Q: What does r²SCAN give for Cu₂MgSiS₄ (I4̄2m)?
A: The total magnetic moment per formula unit is 0.00 μB.

Q: What does optPBE-vdW give for C15 UMn₂ (remark: doubtful)?
A: The net magnetic moment per formula unit is 1.83 μB.

Task: estimate the r²SCAN+rVV10 result for SCl₆ (R3̄).
Answer: total magnetic moment per formula unit 0.00 μB

Task: estimate the r²SCAN result for LuGaF6 (R-3).
Answer: net magnetic moment 0.00 μB/formula unit

Task: estimate the r²SCAN result for Ba₃Cu₂O₅ (Immm).
Answer: total magnetic moment 0.00 μB per formula unit

Task: estimate the r²SCAN result for KMn₂P₂ (I4/mmm).
Answer: net moment 0.00 μB per formula unit

Task: estimate the r²SCAN result for Mg₃₂TiRh₃₁Si₃₂ (Cm) (remark: the magnetic order is undecided).
Answer: magnetic moment 0.50 μB per formula unit

Task: estimate the HSE06 result for CsNbF6 (F-43m).
Answer: net magnetic moment per formula unit 0.00 μB